Simulation summary

At the MACE-MPA-0 (machine-learned potential) level, tetragonal SRO (SrRuO₃) (P4/mmm, No. 123) shows a unit cell volume (Z = 1) of 63.10 Å³. At the r²SCAN level, monoclinic Zr₂NiGa₂ (C2/m, No. 12) shows a conventional cell volume of 343.8 Å³ and a number of atoms in the cell of 20. At the PBE+D3(BJ) level, hexagonal WReSe₄ (P-6m2, No. 187) shows a unit cell volume (Z = 1) of 116.7 Å³. According to PET-OMat-S+D3(BJ) (machine-learned potential), monoclinic Bi₄SeS₃Cl₄ (Pm, No. 6) has a cell volume V (12 atoms) of 311.3 Å³. At the PET-OMat-S (machine-learned potential) level, In2Fe2SbTe3 (Imm2) shows a conventional cell volume (Z = 2) of 412.2 Å³. According to Stillinger-Weber (force field), Cd4S3Se (P-4m2) has a unit cell volume (8 atoms) of 204.2 Å³. According to r²SCAN, trigonal In₂CO (P3m1, No. 156) has a unit cell volume of 65.90 Å³, a number of formula units Z of 1 and a volume per atom of 16.47 Å³. At the revPBE+D3(BJ) level, trigonal zinc tin nitride (ZnSnN₂) (P3m1, No. 156) shows a volume of the unit cell (Z = 1) of 55.37 Å³. At the r²SCAN level, Cd3BeSe4 (I-42m) shows a cell volume V (16 atoms) of 405.4 Å³. At the r2SCAN+rVV10 level, monoclinic KPb₅GaO₁₂ (C2/m, No. 12) shows a cell volume V (Z = 4) of 1151 Å³. According to r2SCAN+SOC, rhombohedral InBN₂ (R3m, No. 160) has a conventional cell volume (hexagonal axes) of 126.5 Å³ and a number of atoms in the cell of 12. According to Stillinger-Weber (force field), rhombohedral Cd₃Zn₂Se₂Te₃ (R3m, No. 160) has a conventional cell volume (hexagonal axes, 30 atoms) of 875.3 Å³ and a volume per atom of 29.18 Å³. According to r2SCAN+rVV10, trigonal Ge₃SiTe₅ (P-3, No. 147) has a conventional cell volume (Z = 6) of 1547 Å³ and a volume per atom of 28.64 Å³. According to PBE+D3(BJ), hexagonal thallium gallium sulfide (TlGaS₂) (P-6m2, No. 187) has a volume of the conventional unit cell of 196.3 Å³, a number of formula units Z of 2 and a volume per atom of 24.54 Å³. According to r²SCAN, Mo3InTe3 (P63/m) has a conventional cell volume (14 atoms) of 367.7 Å³. At the r²SCAN level, orthorhombic CaTi₂O₅ (Cmcm, No. 63) shows a conventional cell volume of 402.9 Å³, a number of atoms in the cell of 32 and a volume per atom of 12.59 Å³.